Simulation summary

Within hybrid DFT (HSE06), a chemically disordered alloy of ZnSi(As₀.₆₂₅P₀.₃₇₅)₂ (I4̄2d) is found to have a gaps to the conduction edge at other points (near k = (0.07, 0, 1)) of 1.96 eV.

Within r2SCAN+rVV10, ThSiTe (I4/mmm) is found to have a states at Fermi level with spin-orbit coupling of 0.21 per eV per atom.

tetragonal RaCuCmO₂(BO₃) (P4bm) was studied in r2SCAN shifted to the HSE06 gap, where its refractive index at 589 nm (across c) equals 2.29 and its refractive index at 589 nm (along c) equals 1.92.

F on Se's site in Zn2SeS (R3m) was studied in hybrid DFT (HSE06), where its transition level above valence band (+1/-1) equals 2.19 eV and its transition level below conduction band (+1/-1) equals 0.43 eV.